{"compound": "Fr2AgCmF6", "space_group": "Fm-3m, cubic", "method": "DFT-r2SCAN", "effective density of valence states at 300 K [per cm³]": 6.3e+20, "distance to the next valence band of its spin [eV]": 0.00, "distance to the valence top of the other spin [eV]": 0.39}
{"compound": "CrOF3", "space_group": "P4_1, tetragonal", "method": "r²SCAN+U", "effective density of valence states at 300 K [per cm³]": 1.5e+21, "distance to the next valence band of its spin [eV]": 0.00, "distance to the valence top of the other spin [eV]": 1.31}
{"compound": "SnGa2FeO6", "space_group": "P1, triclinic", "method": "r²SCAN+U", "effective density of valence states at 300 K [per cm³]": 1.9e+21, "distance to the next valence band of its spin [eV]": 2.31, "distance to the valence top of the other spin [eV]": 1.10}
{"compound": "InCu2AgF8", "space_group": "I-4, tetragonal", "method": "DFT-r2SCAN", "effective density of valence states at 300 K [per cm³]": 1.1e+21, "distance to the next valence band of its spin [eV]": 0.39, "distance to the valence top of the other spin [eV]": 0.11}